Computed values

scheelite-type MoBaO4 [I41/a, No. 88], hole-type charge carriers by HSE06 with spin–orbit coupling → Seebeck coefficient at 600 K (doping 1e+18 per cm³) 836 μV/K, Seebeck coefficient at 600 K (doping 1e+19 per cm³) 637 μV/K, Seebeck coefficient at 600 K (doping 1e+20 per cm³) 439 μV/K, Seebeck coefficient at 600 K (doping 1e+21 per cm³) 241 μV/K
Ti5Mn4 [I4/mmm] by r²SCAN → formation energy -0.04 eV per atom
Ba5P4 [Cmce] by r²SCAN with spin–orbit coupling → valence spin splitting 0.00 meV, valence spin splitting coefficient α 0.00 eV Å, conduction spin splitting 0.00 meV, conduction spin splitting coefficient α 0.00 eV Å
monoclinic intermetallic Ba8InSn2 [C2/m, No. 12] by r²SCAN → log moment slope with log volume 0.41, hydrostatic bulk modulus 15.8 GPa
orthorhombic intermetallic BaPd2Ga2Al [Cmcm, No. 63] by r²SCAN → states at the Fermi level per eV per atom of its element (Ba 5d) 0.51, states at the Fermi level per eV per atom of its element (Pd 4d) 0.26, states at the Fermi level per eV per atom of its element (Ga 4s) 0.030, states at the Fermi level per eV per atom of its element (Ga 4p) 0.45, states at the Fermi level per eV per atom of its element (Al 3p) 0.37
orthorhombic Sn2Al2Se3S [Fmm2, No. 42], -1.5% uniaxial strain along [010] by r²SCAN → volume 25.6 Å³ per atom
H-type La2Si2O7, N_O center, site 2i at 0.3 0.9 0.98 by HSE → emission width at 300 K (electron capture at charge 0) 0.81 eV
BaCoOS [Cmcm], at 300 K by r²SCAN → lattice thermal conductivity within one 100 nm grain (a) 2.5 W/(m K), lattice thermal conductivity within one 100 nm grain (b) 1.8 W/(m K), lattice thermal conductivity within one 100 nm grain (c) 3.2 W/(m K)
F-43m NbRuSb(110) on F-43m BeSe(110) by r²SCAN+rVV10 → work of separation 1.04 J/m², shortest distance across 2.41 Å, interface dipole -0.53 eV
hexagonal intermetallic LaRh3Cu2 [P6/mmm, No. 191] by r²SCAN → unscreened plasma energy of free electrons 3.30 eV, lowest plasmon 9.36 eV, plasmonic quality −ε1/ε2 at 633 nm 0.44, sunlight absorbed by an opaque piece 34 %, daylight through a 10 nm film 21 %, width of hyperbolic range 0.00 eV
monoclinic SrNb2O6(010) deposited on orthorhombic La2TiO5(001) by r²SCAN+rVV10 with HSE06 band edges → valence offset (film less substrate) -0.76 eV, conduction offset (film less substrate) -1.34 eV
CaLaPd10 [Pmmm] by r²SCAN → states at the Fermi level per eV per atom of its element (Ca 3d) 0.13, states at the Fermi level per eV per atom of its element (La 5d) 0.24, states at the Fermi level per eV per atom of its element (La 4f) 0.032, states at the Fermi level per eV per atom of its element (Pd 4d) 1.00
monoclinic scandium oxide ScO2 [C2/m, No. 12], hole-type charge carriers by r²SCAN with spin–orbit coupling → Seebeck coefficient at 300 K (doping 1e+18 per cm³) 721 μV/K, Seebeck coefficient at 300 K (doping 1e+19 per cm³) 522 μV/K, Seebeck coefficient at 300 K (doping 1e+20 per cm³) 326 μV/K, Seebeck coefficient at 300 K (doping 1e+21 per cm³) 143 μV/K
Na2CrH2F8 [C2/m] by r²SCAN+U → energy above hull 0.0 meV/atom, density 2.97 g/cm³
orthorhombic rhodium platinum germanide RhPtGe2 [Pmn21, No. 31] by r²SCAN → electrons per atom (filled shells, Rh 4d) 8.4, band centre from the Fermi level (filled shells, Rh 4d) -2.95 eV, electrons per atom (filled shells, Pt 5d) 8.9, band centre from the Fermi level (filled shells, Pt 5d) -4.31 eV, electrons per atom (filled shells, Ge 4s) 1.4, band centre from the Fermi level (filled shells, Ge 4s) -9.31 eV
In0.8125Ga0.1875As0.5625P0.4375/In0.5Al0.5As0.5P0.5 heterojunction on InP(001) by HSE06 with spin–orbit coupling → electron barrier from the first layer into the second 0.641 eV, hole barrier from the first layer into the second 0.255 eV, computed first layer's gap 0.880 eV, computed second layer's gap 1.78 eV
rhombohedral ordered Cd0.5Zn0.5Te [R3m, No. 160] by r²SCAN+rVV10 → mean phonon frequency (Cd) 101 cm-1, mean phonon frequency (Zn) 130 cm-1, mean phonon frequency (Te) 110 cm-1
NaFeAs [P4/nmm], at 300 K by r²SCAN → median speed (heat carriers along the worst direction) 1.6 km/s, median lifetime (heat carriers along the worst direction) 14 ps
cubic intermetallic Pt7Sn [Fm-3m, No. 225] by r²SCAN → formation energy -0.19 eV per atom
Nb8Ni3Ru [C2/m] by GGA-PBEsol → volume 15.4 Å³ per atom
cubic ordered Si0.875Ge0.125 [P-43m, No. 215] by PET-OMat-S (machine-learned potential) → mean lattice thermal conductivity at 300 K 62.85 W/(m K), mean lattice thermal conductivity at 300 K with a single isotope of each element 70.10 W/(m K)
cubic barium scandium oxide BaScO3 [Pm-3m, No. 221] by r²SCAN → bulk modulus 127 GPa
tetragonal barium strontium scandium oxide BaSr2Sc2O6 [I4/mmm, No. 139] by r²SCAN (remark: has imaginary modes; without LO-TO splitting) → highest zone-center phonon 698 cm⁻¹
triclinic gold gallium telluride AuGaTe2 [P1, No. 1] by HSE06+D3(BJ) → computed smallest direct gap 1.342 eV
delafossite FeCuO2 by r²SCAN+U and PBEsol+U → highest polar longitudinal frequency 672 cm-1
Y4MgRh5 [P4/mmm] by r²SCAN → electrons per atom (filled shells, Y 4d) 2.0, band centre from the Fermi level (filled shells, Y 4d) -2.47 eV, electrons per atom (filled shells, Rh 4d) 8.5, band centre from the Fermi level (filled shells, Rh 4d) -2.32 eV
orthorhombic manganese aluminum silicide MnAlSi [Pnma, No. 62], at 300 K by r²SCAN → frequency below which heat is carried in 100 nm grains (50%) 184 cm-1, frequency below which heat is carried in 100 nm grains (90%) 329 cm-1
tetragonal intermetallic HfTi2Ni2 [P4/mbm, No. 127] by r²SCAN → states at Fermi level with spin-orbit coupling 0.95 per eV per atom, cohesive energy with spin-orbit coupling 5.17 eV/atom
hexagonal Ti3SiC2 [P63/mmc, No. 194], neutral Vac_Ti center, site 4f at 1/3 2/3 0.13, Ti-rich by r²SCAN → unrelaxed formation energy 5.66 eV
trigonal Sn3Ge4C [P3m1, No. 156], at 1.5 GPa by GFN1-xTB (tight binding) → lowest optical phonon at the zone centre (negative if imaginary) -33.47 cm⁻¹
Cu2ZnGeTeS3 [Cm], at 300 K by r²SCAN → median free path (heat carriers) 130 nm, median speed (heat carriers) 2.5 km/s, median lifetime (heat carriers) 48 ps
La4Ga2Si5 [P2/m] by r²SCAN → elastic constant (C44) 61.3 GPa, elastic constant (C55) 51.7 GPa, elastic constant (C66) 65.4 GPa, elastic constant (C15) -1.0 GPa, elastic constant (C25) 6.6 GPa, elastic constant (C35) -5.6 GPa